Computed values

[PET-OMat-S (machine-learned potential)] Ni₄AgCuSnSb (I-4m2): volume of the conventional unit cell = 450.4 Å³, number of atoms in the cell = 32
[DFT (r2SCAN)] RbBaPO₄ (Pnma): volume of the conventional unit cell = 452.8 Å³, number of formula units Z = 4
[DFT (r2SCAN)] MgHfPd₂ (Cmmm): volume of the conventional unit cell = 139.3 Å³, number of formula units Z = 2
[DFT (r2SCAN)] Ga₂Al₄N₅As (Cm): volume of the conventional unit cell (24 atoms) = 294.0 Å³
[optB88-vdW] Nb7Mo (P4/mmm): volume of the conventional unit cell = 141.9 Å³, number of formula units Z = 1
[DFT (PBEsol)] Y₃PdIn₂Al₃ (P-62m): volume of the conventional unit cell = 192.1 Å³, number of formula units Z = 1
[DFT (LDA)] sphalerite (ZnS): volume of the conventional unit cell (8 atoms) = 147.9 Å³
[r2SCAN+rVV10] Cs₂PbAt₂Cl₂ (I4/mmm): volume of the conventional unit cell = 614.2 Å³, number of formula units Z = 2, volume per atom = 43.87 Å³
[HSE03] Cr7Al2 (P-3m1): volume of the conventional unit cell = 105.9 Å³, number of formula units Z = 1
[DFT (r2SCAN)] W₄Tc (I4/m): volume of the conventional unit cell = 156.0 Å³, number of formula units Z = 2
[r2SCAN+U+rVV10] KMnCl₃ (Pnma): volume of the conventional unit cell = 477.4 Å³, number of atoms in the cell = 20
[PET-MAD-S 1.6 (machine-learned potential)] Pb₃Ge₇ (Cm): volume of the conventional unit cell (Z = 2) = 561.1 Å³